When monoclinic Ca₂Au₂Cd₃ intermetallic (No. 12) is calculated with PET-MAD-S 1.6 (machine-learned potential) (remark: without LO-TO splitting), the maximum zone-center phonon frequency (no LO-TO splitting) is 181 cm^-1.